Calculated properties

AsS2 (P21) (at 300 K) was studied in r2SCAN+rVV10, where its cutoff frequency for 50% of the phonon heat transport equals 33 1/cm and its cutoff frequency for 90% of the phonon heat transport equals 63 1/cm.

LiAcNbN₃ (C2/c, monoclinic) was studied in r2SCAN, where its principal EFG component V_zz at the Li site equals -0.124 ×10²¹ V/m², its Li-site field-gradient asymmetry parameter equals 0.24, its magnitude of C_Q(Li) equals 0.120 MHz, its highest NQR transition frequency for Li equals 0.061 MHz, its principal EFG component V_zz at the Ac site equals -11.1 ×10²¹ V/m² and its Ac-site field-gradient asymmetry parameter equals 0.32.